{"formula": "CsBr(110)/BaBiO3(10-1) junction", "xc": "r2SCAN+rVV10", "separation work [J/m²]": 0.569, "shortest interatomic distance across the interface [angstrom]": 3.11, "potential step due to the interface dipole [eV]": -0.992}
{"formula": "NbRh2Pd intermetallic", "sg": "P4/mmm, no. 123", "case": "Au atom occupying a Pd lattice site, on 1 of 8 sublattice sites", "xc": "optPBE-vdW", "ΔE_sub [eV]": 0.42}
{"formula": "potassium barium bismuth oxide KBa2BiO5", "sg": "Immm, no. 71", "xc": "MN12-SX", "theoretical E_gap [eV]": 3.03}
{"formula": "nickel aluminum germanide NiAl4Ge4", "sg": "P-3m1, no. 164", "xc": "the learned potential PET-OMATPES, at its own relaxed structure and not DFT's", "mean atomic volume of the MLFF-optimized structure [Å³/atom]": 19.54, "ML-potential energy of formation for structures optimised with the same potential [eV per atom]": -0.130, "ML-potential decomposition energy (negative if stable, all structures relaxed with the same potential) [meV per atom]": 46}
{"formula": "Sr2Pt5Cu5 intermetallic", "sg": "Pmmm, no. 47", "xc": "r²SCAN", "absorptive part ε_2 of the interband dielectric function averaged from 800 to 2500 nm": 24}
{"formula": "layered perovskite strontium pyroniobate", "sg": "Cmc21, no. 36", "case": "mobile holes (h⁺)", "xc": "r2SCAN + SOC", "S (300 K, doping 1e+18 cm⁻³) [μV K⁻¹]": 696, "S (300 K, doping 1e+19 cm⁻³) [μV K⁻¹]": 498, "S (300 K, doping 1e+20 cm⁻³) [μV K⁻¹]": 299, "S (300 K, doping 1e+21 cm⁻³) [μV K⁻¹]": 108}
{"formula": "walstromite (BaCa2Si3O9)", "xc": "r²SCAN", "Frohlich constant for electrons": 2.90, "polaron binding energy for electrons [meV]": 155, "electron polaron effective mass [m0]": 0.83, "average LO phonon energy [meV]": 51}
{"formula": "Y6P2TeS3", "sg": "C2/m", "xc": "r²SCAN", "λ at the reflectance dip [nm]": 530, "R_min at the reflectivity dip [%]": 12}
{"formula": "lithium tetrachlorogallate", "sg": "I-4, no. 82", "xc": "HSE", "theoretical E_gap [eV]": 6.18}
{"formula": "AsS2", "sg": "P21, no. 4", "case": "P atom occupying a S lattice site, Wyckoff position 2a (0.4, 0.82, 0.25)", "xc": "r2SCAN+rVV10 with HSE06 band edges", "remark": "further charges may be stable", "(+1/−1) CTL above the VBM [eV]": 0.69, "(+1/−1) CTL below the CBM [eV]": 1.36}
{"formula": "double perovskite Ba2TmNbO6", "case": "La atom occupying a Ba lattice site", "xc": "r2SCAN with HSE06 band edges", "remark": "further charges may be stable; 4f levels left out", "(+1/0) CTL above the VBM [eV]": 4.02}
{"formula": "LaCuSn3 intermetallic", "sg": "Cmmm, no. 65", "xc": "r²SCAN", "mean La Bader volume [Å3]": 24.7, "mean Cu Bader volume [Å3]": 16.5, "mean Sn Bader volume [Å3]": 28.5}
{"formula": "AgCu8", "sg": "R-3", "xc": "GGA-PBEsol", "remark": "without LO-TO splitting", "top zone-centre optical mode [cm-1]": 236}
{"formula": "RhZn2Al6", "sg": "P-62m", "case": "(10-10) surface, 12.3 Å film", "xc": "r2SCAN+D3(BJ)-ATM", "E_surf [J/m²]": 1.12}
{"formula": "titanium iron palladium antimonide Ti2FePdSb2", "sg": "I-42d, no. 122", "xc": "MACE-MPA-0 (machine-learned potential)", "enthalpy of formation [eV per atom]": -0.57}
{"formula": "Co2IrAl4 intermetallic", "sg": "R-3m, no. 166", "xc": "LAK", "electronic density of states near the Fermi level (within about 0.2 eV) [states/eV per atom]": 0.610}
{"formula": "cobalt plutonium bromide CoPuBr6", "sg": "C2/m, no. 12", "xc": "r2SCAN+U+rVV10", "enthalpy of formation [eV per atom]": -1.21}
{"formula": "Fe2AgS3", "sg": "Cmce", "case": "Bi substituting for S (4-fold site), 1 in 12", "xc": "r²SCAN", "remark": "doubtful: the cells may be in different spin or electronic states, so their differences needn't come from the stated change", "ΔE_sub [eV]": -2.84}
{"formula": "HfVPt6 intermetallic", "sg": "P4/mmm, no. 123", "xc": "r2SCAN + SOC", "μ₀M_spin [T]": 0.15}
{"formula": "La2PdAgZn4", "sg": "Amm2", "xc": "r²SCAN", "Pd-site V_zz [×10²¹ V/m²]": 16.5, "EFG asymmetry parameter η at the Pd site": 0.10, "size of the Pd NMR quadrupolar coupling C_Q [MHz]": 264, "highest Pd NQR frequency [MHz]": 79.1, "Ag-site V_zz [×10²¹ V/m²]": 14.7, "EFG asymmetry parameter η at the Ag site": 0.19}
{"formula": "amorphous ZnO-doped In2O3 (9.5 mol% ZnO)", "xc": "r2SCAN with HSE06's shift", "remark": "a learned potential made the glass", "index of refraction (n) for 633 nm light": 2.175}
{"formula": "Cr5MnIr6", "sg": "Immm", "xc": "r²SCAN", "enthalpy of formation [eV per atom]": -0.29}
{"formula": "Lu3B5O12", "sg": "Pmna", "case": "B vacancy, site 8i at 0.2 0.47 0.85", "xc": "r2SCAN with HSE06 band edges", "remark": "further charges may be stable", "(+2/+1) CTL above the VBM [eV]": 0.54, "(+2/+1) CTL below the CBM [eV]": 6.63, "(+1/−1) CTL above the VBM [eV]": 1.43, "(+1/−1) CTL below the CBM [eV]": 5.74, "(−1/−2) CTL above the VBM [eV]": 2.07, "(−1/−2) CTL below the CBM [eV]": 5.10}
{"formula": "Zn2Ti3O8", "sg": "P63mc", "xc": "HSE", "enthalpy of formation [eV per atom]": -2.66}
{"formula": "Pd2Co3Pt2Ni intermetallic", "sg": "I-4m2, no. 119", "xc": "PBEsol+DMFT", "largest local d moment surviving at long times in the paramagnet [Bohr magnetons]": 1.777, "largest unscreened (instantaneous) d-shell local moment [Bohr magnetons]": 1.967}
{"formula": "silver tetrachlorogallate", "sg": "P-42c, no. 112", "xc": "r2SCAN+rVV10", "distance to the convex hull [meV per atom]": 25, "cohesive energy (E_coh) [eV per atom]": 3.06, "crystallographic density D_x [g/cm3]": 3.21}
{"formula": "NbSiAs", "sg": "P4/nmm", "case": "dilute Sb solute", "xc": "r²SCAN", "remark": "it replaces As", "solution enthalpy at the solid solubility limit [eV]": 0.27, "relaxation volume ΔV_rel [Å³ per solute atom]": 6.3}
{"formula": "AgAl3As2Te2", "sg": "P-4m2, no. 115", "xc": "AFQMC on cohesion (with the RPA's size correction)", "AFQMC atomization energy per atom [eV per atom]": 3.548, "proportion of the cohesion energy arising from correlation effects [%]": 43}
{"formula": "lanthanum antimonide LaSb3", "sg": "Pm-3m, no. 221", "xc": "r2SCAN+rVV10", "DOS at the Fermi level (SOC included) [per eV per atom]": 0.58}
{"formula": "lithium uranium nitride Li12UN6", "sg": "R-3, no. 148", "xc": "r2SCAN shifted to the HSE06 gap", "n_o(589 nm)": 2.42, "refractive index along the c axis at 589 nm": 2.37}
{"formula": "lithium copper silicide Li4CuSi", "sg": "P4/mmm, no. 123", "case": "using the Au4CuSi cell parameters", "xc": "HSE", "theoretical E_gap [eV]": 0.00}
{"formula": "Ba2Ir2As2N", "sg": "P-1, no. 2", "xc": "r²SCAN", "remark": "metallic, and in good metals electrons carry most of the heat", "Pugh ratio (K/G)": 2.40, "longitudinal wave speed c_L [km s⁻¹]": 3.64, "transverse elastic wave velocity v_t [km s⁻¹]": 1.89, "average sound velocity [km s⁻¹]": 2.11, "Debye temperature [K]": 222, "κ_ph,min [W/(m K)]": 0.52}